{"formula": "ordered In₀.₈Al₀.₂As₀.₂Sb₀.₈", "sg": "R-3m", "xc": "r2SCAN", "volume of the unit cell (hexagonal axes, 30 atoms) [Å³]": 786.8}
{"formula": "ordered PbS₀.₈Se₀.₂", "sg": "I4/mmm", "xc": "HSE06", "volume of the conventional unit cell (20 atoms) [Å³]": 543.2}
{"formula": "Ag₁₆Cu₇Rh(PO₄)₈", "sg": "P1", "xc": "r2SCAN", "unit cell volume (64 atoms) [Å³]": 821.1}
{"formula": "SrSn₂O₅", "sg": "Pnma", "xc": "r2SCAN+rVV10", "conventional cell volume [Å³]": 413.1, "number of formula units Z": 4, "volume per atom [Å³]": 12.91}
{"formula": "NaLiRu2Se6", "sg": "C2", "xc": "r2SCAN", "volume of the unit cell [Å³]": 426.2, "number of formula units Z": 2}
{"formula": "La₃Al₅S₁₂", "sg": "Ia-3d", "xc": "r2SCAN", "conventional cell volume [Å³]": 3499, "number of formula units Z": 8}
{"formula": "RaCoN₃", "sg": "C2/m", "xc": "PBEsol", "cell volume V (Z = 4) [Å³]": 383.2}
{"formula": "Cu₂HgSiSe₄", "sg": "I-42m", "xc": "r2SCAN", "unit cell volume [Å³]": 360.3, "number of atoms in the cell": 16}
{"formula": "AlB2-type tungsten diboride", "xc": "MACE-MPA-0 (machine-learned potential)", "cell volume [Å³]": 26.26, "number of formula units Z": 1}
{"formula": "ZrNbMo₂Si₂", "sg": "Pmn2₁", "xc": "PBEsol", "unit cell volume (12 atoms) [Å³]": 190.1, "volume per atom [Å³]": 15.84}
{"formula": "BaBi₂HfO₆", "sg": "R3", "xc": "r2SCAN", "cell volume (hexagonal axes) [Å³]": 487.1, "number of atoms in the cell": 30, "volume per atom [Å³]": 16.24}
{"formula": "HfNbRh6", "sg": "P4/mmm", "xc": "PET-OMat-S (machine-learned potential)", "cell volume V (8 atoms) [Å³]": 120.3}
{"formula": "BiIn₂SbTe₆", "sg": "Cm", "xc": "rVV10", "cell volume V [Å³]": 677.2, "number of formula units Z": 2}
{"formula": "SrLuPd", "sg": "P-62m", "xc": "r2SCAN", "cell volume V (Z = 3) [Å³]": 247.9}
{"formula": "Ni3Sn-type ZrNi₃", "xc": "BEEF-vdW", "conventional cell volume [Å³]": 107.2, "number of atoms in the cell": 8}
{"formula": "CsTlF₃", "sg": "Pm-3m", "xc": "PBEsol", "unit cell volume (Z = 1) [Å³]": 105.3}
{"formula": "Pt3Al", "sg": "P4/mbm", "xc": "MEAM (force field)", "remark": "doubtful", "volume of the unit cell (Z = 4) [Å³]": 231.7, "volume per atom [Å³]": 14.48}
{"formula": "In₃AlGa₂P₅Bi", "sg": "Cm", "xc": "PBEsol", "volume of the conventional unit cell (Z = 2) [Å³]": 585.9}
{"formula": "CaCu2O3", "sg": "Cmmm", "xc": "MACE-MPA-0 (machine-learned potential)", "unit-cell volume (12 atoms) [Å³]": 146.5}
{"formula": "Pt2ZnGa", "sg": "I4/mmm", "xc": "r2SCAN", "unit-cell volume [Å³]": 115.2, "number of formula units Z": 2}
{"formula": "AuCoSnF₇", "sg": "Cmcm", "xc": "PBE+U", "cell volume [Å³]": 560.4, "number of atoms in the cell": 40}
{"formula": "n = 2 Ruddlesden–Popper Sr₃Ti₂O₇", "xc": "BLYP", "unit-cell volume [Å³]": 325.7, "number of atoms in the cell": 24}
{"formula": "ZrIrZn", "sg": "Cmcm", "xc": "r2SCAN", "unit cell volume [Å³]": 204.7, "number of atoms in the cell": 12}
{"formula": "ordered In₀.₁₂₅Ga₀.₃₇₅Al₀.₅P", "sg": "R3m", "xc": "LDA", "cell volume (hexagonal axes, 48 atoms) [Å³]": 982.6, "volume per atom [Å³]": 20.47}
{"formula": "ZnIn₂SiN₄", "sg": "I-42m", "xc": "PBE0", "unit cell volume [Å³]": 203.0, "number of atoms in the cell": 16}
{"formula": "BaRu₂P₂", "sg": "I4/mmm", "xc": "r2SCAN", "conventional cell volume (Z = 2) [Å³]": 199.3, "volume per atom [Å³]": 19.93}
{"formula": "Rb₂RuCl₄Br₂", "sg": "I4/mmm", "xc": "PBEsol", "unit cell volume [Å³]": 499.7, "number of formula units Z": 2}
{"formula": "Y2Rh3ZnGa4", "sg": "P-4m2", "xc": "r2SCAN", "cell volume V [Å³]": 177.2, "number of formula units Z": 1, "volume per atom [Å³]": 17.72}
{"formula": "Hf₂TiSSe₅", "sg": "Cm", "xc": "HSE06+D3(BJ)", "unit cell volume (18 atoms) [Å³]": 400.2}
{"formula": "zinc-blende CdSe", "sg": "F-43m", "xc": "PBEsol", "volume of the conventional unit cell [Å³]": 225.8, "number of formula units Z": 4, "volume per atom [Å³]": 28.23}
{"formula": "cubic cesium lead trichloride", "xc": "vdW-DF-cx", "unit cell volume (Z = 1) [Å³]": 179.5}
{"formula": "ScAl₃N₄", "sg": "P3m1", "xc": "HSE06", "unit cell volume [Å³]": 86.88, "number of formula units Z": 1}